We ran DFT (LDA) on Al4N3P (Pm) and found that its calculated smallest direct gap is 0.566 eV.